When Pd3SrS4 in Pm-3n, #223 is calculated with r2SCAN, the Pd 4d orbital occupancy per atom is 8.9, the occupied Pd 4d band centre relative to E_F is -2.40 eV, the S 3p orbital occupancy per atom is 4.7 and the occupied S 3p band centre relative to E_F is -2.93 eV.
When C13H9Cl2N5O2S in P-1, #2 is calculated with r²SCAN+rVV10, the C 2p orbital occupancy per atom is 2.8, the band center ε_2p − E_VBM of occupied C states is -4.74 eV, the H 1s orbital occupancy per atom is 0.7, the band center ε_1s − E_VBM of occupied H states is -5.86 eV, the O 2p orbital occupancy per atom is 4.8 and the band center ε_2p − E_VBM of occupied O states is -3.32 eV.
We ran r2SCAN on SiO2 in Pm-3m and found that its Si 3p orbital occupancy per atom is 0.9, its band center ε_3p − E_VBM of occupied Si states is -4.68 eV, its O 2p orbital occupancy per atom is 5.2 and its band center ε_2p − E_VBM of occupied O states is -2.82 eV.
When Ga4Pd4Ba3 in I-43m, #217 is calculated with r2SCAN, the Ba 5p orbital occupancy per atom is 5.9, the occupied Ba 5p band centre relative to E_F is -13.88 eV, the Pd 4d orbital occupancy per atom is 9.3, the occupied Pd 4d band centre relative to E_F is -3.24 eV, the Ga 4s orbital occupancy per atom is 1.5 and the occupied Ga 4s band centre relative to E_F is -6.17 eV.
We ran r2SCAN on Pd15Mn4Ti in P4/mmm, #123 and found that its Ti 3d orbital occupancy per atom is 2.6, its occupied Ti 3d band centre relative to E_F is -2.58 eV, its Mn 3d orbital occupancy per atom is 5.4, its occupied Mn 3d band centre relative to E_F is -2.97 eV, its Pd 4d orbital occupancy per atom is 9.4 and its occupied Pd 4d band centre relative to E_F is -2.78 eV.
We ran r2SCAN on CaMgAgZn in F-43m and found that its Ag 4d orbital occupancy per atom is 9.9, its occupied Ag 4d band centre relative to E_F is -5.04 eV, its Zn 3d orbital occupancy per atom is 10 and its occupied Zn 3d band centre relative to E_F is -7.35 eV.
We ran r2SCAN on Cu2LaF8 in C2, #5 and found that its La 5d orbital occupancy per atom is 0.8, its occupied La 5d band centre relative to E_F is -4.31 eV, its La 4f orbital occupancy per atom is 0.2, its occupied La 4f band centre relative to E_F is -3.54 eV, its Cu 3d orbital occupancy per atom is 8.8 and its occupied Cu 3d band centre relative to E_F is -3.42 eV.
We ran r2SCAN on MnCu2Au6 in C2/m and found that its Mn 3d orbital occupancy per atom is 5.5, its occupied Mn 3d band centre relative to E_F is -3.51 eV, its Cu 3d orbital occupancy per atom is 9.8, its occupied Cu 3d band centre relative to E_F is -2.46 eV, its Au 5d orbital occupancy per atom is 9.7 and its occupied Au 5d band centre relative to E_F is -4.69 eV.